First-principles data

compound; space group; theory; result
HfK2Se6U2; C2/m; r2SCAN+rVV10; "absolute value of the spin moment μ_S at the U site (SOC included) 2.43 μ_B; absolute value of the spin moment μ_S at the Hf site (SOC included) 0.15 μ_B; total spin moment (SOC included) 5.78 μB per formula unit"
BaI6U; Cc; r2SCAN+rVV10; "absolute value of the spin moment μ_S at the U site (SOC included) 1.95 μ_B; total spin moment (SOC included) 1.92 μB per formula unit"
Ba2GaWO6; R-3m; r2SCAN+U; "absolute value of the spin moment μ_S at the W site (SOC included) 0.43 μ_B; total spin moment (SOC included) 0.93 μB per formula unit"
AlO4W; P21/c; r2SCAN+U; absolute value of the spin moment μ_S at the W site (SOC included) 0.46 μ_B
BiCl8Mn2Na; P2/m; r2SCAN+U+rVV10; absolute value of the spin moment μ_S at the Mn site (SOC included) 4.47 μ_B
CoPtTi2; P4/mmm; DFT (r2SCAN); "absolute value of the spin moment μ_S at the Ti site (SOC included) 0.39 μ_B; absolute value of the spin moment μ_S at the Co site (SOC included) 1.38 μ_B; total spin moment (SOC included) 0.17 μB per formula unit"
AcBrO4Ru; C2/m; DFT (r2SCAN); "absolute value of the spin moment μ_S at the Ru site (SOC included) 0.76 μ_B; absolute value of the spin moment μ_S at the O site (SOC included) 0.17 μ_B"
AlAu2NiO6; C2/c; r2SCAN+U; absolute value of the spin moment μ_S at the Ni site (SOC included) 0.99 μ_B
BaCeAuSe3; Cmcm; r2SCAN+rVV10; absolute value of the spin moment μ_S at the Ce site (SOC included) 1.01 μ_B
CoRhTa; P63/mmc; DFT (r2SCAN); absolute value of the spin moment μ_S at the Co site (SOC included) 0.90 μ_B
F8Sb2V; C2/c; r2SCAN+U; "absolute value of the spin moment μ_S at the V site (SOC included) 2.27 μ_B; total spin moment (SOC included) 3.00 μB per formula unit"
TaZn5Zr4; P4/mmm; DFT (r2SCAN); absolute value of the spin moment μ_S at the Ta site (SOC included) 0.16 μ_B
Na4Ce3PaSe8; R-3m; r2SCAN+rVV10; "absolute value of the spin moment μ_S at the Ce site (SOC included) 1.08 μ_B; absolute value of the spin moment μ_S at the Pa site (SOC included) 1.16 μ_B; total spin moment (SOC included) 4.87 μB per formula unit"
AgCrS2Se2Sn; Imm2; DFT (r2SCAN); absolute value of the spin moment μ_S at the Cr site (SOC included) 2.81 μ_B
TaMn2Pt9; P4/mmm; DFT (r2SCAN); "absolute value of the spin moment μ_S at the Mn site (SOC included) 4.14 μ_B; total spin moment (SOC included) 9.82 μB per formula unit"
Cs3Bi3NpSe8; R-3m; r2SCAN+rVV10; absolute value of the spin moment μ_S at the Np site (SOC included) 2.91 μ_B
Ti4TaRu; C2/m; DFT (r2SCAN); absolute value of the spin moment μ_S at the Ti site (SOC included) 0.15 μ_B
Ac3PaRb3Se8; R-3m; r2SCAN+rVV10; "absolute value of the spin moment μ_S at the Pa site (SOC included) 0.89 μ_B; total spin moment (SOC included) 0.93 μB per formula unit"
EuSbF8; P21/m; DFT (r2SCAN); "absolute value of the spin moment μ_S at the Eu site (SOC included) 5.86 μ_B; total spin moment (SOC included) 5.98 μB per formula unit"
GdY2Mg3ZnTl2; Amm2; DFT (r2SCAN); absolute value of the spin moment μ_S at the Gd site (SOC included) 7.17 μ_B
K4Ac3PaSe8; R-3m; r2SCAN+rVV10; absolute value of the spin moment μ_S at the Pa site (SOC included) 1.30 μ_B
KPbNpCl6; P-31c; r2SCAN+U; "absolute value of the spin moment μ_S at the Np site (SOC included) 3.58 μ_B; total spin moment (SOC included) 3.88 μB per formula unit"
ClH2NpO2; P21/m; DFT (r2SCAN); absolute value of the spin moment μ_S at the Np site (SOC included) 3.35 μ_B
IrMnRh4; Cmmm; DFT (r2SCAN); "absolute value of the spin moment μ_S at the Mn site (SOC included) 3.55 μ_B; absolute value of the spin moment μ_S at the Ir site (SOC included) 0.17 μ_B; total spin moment (SOC included) 2.13 μB per formula unit"